DFT results

Sc4SbSe2S in P2/m by r2SCAN meta-GGA → mean ε2 over 800–2500 nm (interband only, no Drude term) 15
Ti2TaC2 in C2/c by r2SCAN meta-GGA → second-order elastic constant C44 120 GPa, second-order elastic constant C55 191 GPa, second-order elastic constant C66 103 GPa, second-order elastic constant C15 -32.3 GPa, second-order elastic constant C25 0.9 GPa, second-order elastic constant C35 -2.1 GPa
Sr2Pt3Zn4Sn in P-4m2 by r2SCAN meta-GGA → interband contribution to ε2 at 3 eV 9.3, interband contribution to ε2 at 5 eV 4.7
HfZrO4 (HZO) in P21, Hf-site vacancy (VHf) by HSE06 hybrid DFT (remark: further charges may be stable) → (−/2−) charge transition level above the VBM 1.78 eV, (−/2−) charge transition level below the CBM 3.95 eV, (2−/4−) charge transition level above the VBM 1.96 eV, (2−/4−) charge transition level below the CBM 3.77 eV
4H-SiC in P63mc, P on C's site next to S on C's site by HSE06 hybrid DFT (remark: at or just beyond a band edge in HSE06) → (0/−) charge transition level above the VBM 3.24 eV, (0/−) charge transition level below the CBM -0.10 eV
BeIn2SnAs2P2 in C2, at 1 gigapascals by r2SCAN meta-GGA → theoretical minimum direct band gap 0.963 eV
Ba(NO2)2·H2O in P65 by r2SCAN meta-GGA → second-order elastic constant C11 60.6 GPa, second-order elastic constant C12 30.0 GPa, second-order elastic constant C13 16.5 GPa, second-order elastic constant C33 33.0 GPa, second-order elastic constant C44 12.9 GPa [experiment: C11 54.2 GPa (single crystal), C12 27.5 GPa (single crystal), C13 17.8 GPa (single crystal), C33 29.9 GPa (single crystal), C44 11.2 GPa (single crystal)]
a-SiZrON (33.9 at.% Si, 3.8 at.% Zr, 36.1 at.% O and 26.2 at.% N) by r²SCAN+rVV10 (remark: a learned potential made the glass; this method failed its lab check; its conductivities tend to be low) → Allen-Feldman thermal conductivity at 600 K 1.27 W/(m·K)
2H-tungsten diselenide, B-for-Se substitution (BSe) by r²SCAN+rVV10 with HSE06 band edges → (0/−) charge transition level above the VBM 0.26 eV, (0/−) charge transition level below the CBM 1.25 eV
Ti10Ga3Sb3 in Fmm2 by r2SCAN meta-GGA → modulus of rigidity 74 GPa, elastic modulus (E) 187 GPa
Hf2CuAs4 in P-4m2 by DFT (PBEsol) → second-order elastic constant C33 138.0 GPa, second-order elastic constant C44 68.51 GPa, Poisson's ratio (Voigt–Reuss–Hill average) 0.304, polycrystalline longitudinal sound velocity 4.503 km/s, transverse elastic wave velocity in the polycrystal 2.389 km/s, Debye temperature (elastic) 304.8 K
La2AuAs in Cmcm by r²SCAN+rVV10 → ratio of absorption cross-section to particle volume for a small sphere suspended in water at wavelengths of 400 to 700 nm 17 μm²/μm³, ratio of absorption cross-section to particle volume for a small sphere suspended in water at wavelengths of 700 to 1350 nm 11 μm²/μm³
NaTlIn2Br8 in R32 by HSE06 hybrid DFT → theoretical VBM–CBM gap 4.09 eV
Ta3Fe in P4/mmm by r2SCAN meta-GGA → magnetic moment 0.00 μB/atom
Na2CuPS4 in I-4 by r2SCAN meta-GGA → V/N 20.9 Å^3/atom
Ag2FeF5 in Immm by r²SCAN+U and HSE06 → electronic contribution to the dielectric constant 2.82, phonon contribution to the static permittivity 5.58, refraction index 1.68, birefringence 0.026, reflectance in the transparent region below the gap 0.064, electronic contribution to the polarizability 9.92 Å³ per formula unit
Cu2GeS3 in Imm2, holes by r²SCAN with spin–orbit coupling (remark: The undoped crystal's own electrons and holes change the coefficient by 10 μV/K or more up to 10²⁰ per cm³ at 300 K, up to 10²⁰ at 600 K and up to 10²¹ at 900 K, and the second set's often at heavier doping and lower temperature too. Those values, of which some even have their sign reversed, hang on the overlap, and on giving electrons and holes the same relaxation time. r2SCAN can close a real gap. HSE06 gives these bands a gap of 0.65 eV) → S (600 K, doping 1e+18 cm⁻³) -39 uV/K, S (600 K, doping 1e+19 cm⁻³) -31 uV/K, S (600 K, doping 1e+20 cm⁻³) 39 uV/K, S (600 K, doping 1e+21 cm⁻³) 73 uV/K
MgZrBi2 in P4/mmm by HSE06 hybrid DFT → theoretical band gap with SOC 0.00 eV
Pd6Ge2S in P-62m by r2SCAN meta-GGA → nearest-neighbour Pd–Ge distance 2.47 Å, nearest-neighbour Pd–S distance 2.55 Å
Ce2PuI6 in C2/m by r²SCAN+rVV10 → cohesion energy 3.83 eV per atom, density 5.90 g/cm³, formation energy per atom including spin-orbit coupling -1.431 eV per atom
B4 zinc(II) oxide, Li-for-Zn substitution adjacent to a N-for-O substitution (LiZn–NO) by PBE0 (remark: the host may rearrange around Li_Zn–N_O(+2)) → (2+/−) charge transition level above the VBM 1.52 eV
Mn3Fe3Ge2 in P-6m2 by DFT (PBEsol) → D(E) averaged from about 0.4 eV below to about 0.4 eV above EF 0.991 states/eV per atom, spin polarization near EF 5.35 %, maximum atom-resolved spin moment 1.657 Bohr magnetons
FrSn2Cl5 in I4/mcm by r²SCAN+rVV10 → occupation n_5s per Sn atom 1.9, normalized first moment of the occupied Sn 5s projected density of states about the VBM -4.20 eV, occupation n_5p per Sn atom 1.4, occupation n_3p per Cl atom 5.5, normalized first moment of the occupied Cl 3p projected density of states about the VBM -2.10 eV
BaCa4Cd in P4/mmm, -3% isotropic strain within the (001) plane by PET-OMAD-S (machine-learned potential) → softest optical mode frequency at q = 0 (negative if unstable) 33.60 cm^-1